Ca2AlVO5 in Cm was studied in r2SCAN+U, where its electron effective mass m* equals 3.70 m0.
triclinic C16H15AgN4O3S in P-1, no. 2 was studied in r2SCAN+rVV10, where its effective mass of holes in a direction inclined at 2° to [1−10] equals 4.6 m0, its effective mass of holes in a direction inclined at 24° to [11−1] equals 17 m0 and its effective mass of holes in a direction inclined at 13° to [101] equals 24 m0.
Within evGW0@r2SCAN, orthorhombic AgCl4K3 in Cmmm, no. 65 is found to have a calculated bandgap of 6.0 eV.
The point defect Fe_Zn in ilmenite-type zinc metagermanate in R-3, no. 148 (1 in 8) was studied in GGA-PBEsol, where its net spin magnetic moment per cell equals 4.074 Bohr magnetons and its maximum site-projected spin moment equals 3.443 Bohr magnetons.
rhombohedral Al4C6Ti3 in R-3m, no. 166 (on the lattice of Al4Zr3C6) was studied in GGA-PBEsol, where its density of states N(E) averaged over approximately EF ± 0.4 eV equals 0.196 states/eV per atom.
P-type carriers in tetragonal H6K2N3Na in P42/m, no. 84 was studied in HSE06 + SOC (remark: The holes are so heavy that they may hop rather than move in bands, which the calculation assumes), where its Seebeck coefficient (1e+18 cm⁻³ doping, 900 K) equals 837 uV/K, its Seebeck coefficient (1e+19 cm⁻³ doping, 900 K) equals 639 uV/K, its Seebeck coefficient (1e+20 cm⁻³ doping, 900 K) equals 441 uV/K and its Seebeck coefficient (1e+21 cm⁻³ doping, 900 K) equals 244 uV/K.
Within r2SCAN+rVV10, a B1 lead(II) telluride(210) slab (terminated by PbTe over PbTe) is found to have an out-of-plane displacement of outer tellurium atoms (positive away from the slab centre) of 0.01 Å and an out-of-plane displacement of outer lead atoms (positive away from the slab centre) of -0.24 Å.
monoclinic NaRb3Te6U2 in C2/m, no. 12 was studied in r2SCAN+rVV10, where its ΔEf equals -1.2 eV atom⁻¹.